First-principles data

Zr2Pt3S3Se7 (P3m1) by rev-vdW-DF2 → cell volume per atom 21.7 Å3/atom
tantalum nickel sulfide (Cmcm) by r2SCAN → cell volume per atom 20.9 Å3/atom
KVO2(SO4)·H2O (P212121) by r2SCAN → cell volume per atom 11.9 Å3/atom
TiIn (P4/mmm) by r2SCAN → cell volume per atom 19.4 Å3/atom
BaMn2PbGe (Cmcm) by r2SCAN (remark: not the ground state) → cell volume per atom 25.9 Å3/atom
CaPd2Al3 (P6/mmm) by r2SCAN → cell volume per atom 17.9 Å3/atom
CaLa2MgCo (P4/mmm) by r2SCAN → cell volume per atom 31.3 Å3/atom
LaNiRhAs2 (P4/nmm) by r2SCAN → cell volume per atom 17.6 Å3/atom